DFT results

CaCdSi2O6 (C2/c) by SevenNet-0 (machine-learned potential) → cell volume 507.5 Å³, number of atoms in the cell 40
NaC6 (P6_3/mmc, #194) by r2SCAN → cell volume (14 atoms) 146.4 Å³
Be6PN3 (Ia-3) by r2SCAN → unit cell volume 694.4 Å³, number of formula units Z 8
Hf2TaMoC4 (I4/mmm, #139) by PET-OMat-S (machine-learned potential) → volume of the conventional unit cell (Z = 2) 185.4 Å³
Pd4Al3 (Immm, #71) by HISS → volume of the unit cell 204.1 Å³, number of formula units Z 2, volume per atom 14.58 Å³
Co2PtAl4 (R-3m) by EAM (force field) → unit cell volume (hexagonal axes) 290.6 Å³, number of formula units Z 3
MgS (F-43m, #216) by TM → volume of the conventional unit cell 178.9 Å³, number of formula units Z 4
wurtz-kesterite Ag2ZnSiS4 by PET-MAD-S 1.6 (machine-learned potential) → conventional cell volume (16 atoms) 334.3 Å³